First-principles data

We ran r2SCAN+U on FeV2(PO4)3 in P-1 and found that its elastic constant C45 is -6.9 GPa, its elastic constant C46 is -2.7 GPa and its elastic constant C56 is 1.6 GPa. When Rb2MoS4 in Pnma is calculated with r2SCAN+rVV10, the elastic constant C44 is 7.9 GPa, the elastic constant C55 is 10.9 GPa and the elastic constant C66 is 9.1 GPa. When Rb3CuCl5 in Ibam is calculated with r2SCAN+rVV10, the elastic constant C44 is 12.5 GPa, the elastic constant C55 is 12.0 GPa and the elastic constant C66 is 9.6 GPa. When Ba2MgO3 in C2/c is calculated with r2SCAN, the elastic constant C44 is 35.7 GPa, the elastic constant C55 is 44.0 GPa, the elastic constant C66 is 23.2 GPa, the elastic constant C15 is -11.9 GPa, the elastic constant C25 is -4.7 GPa and the elastic constant C35 is 0.0 GPa.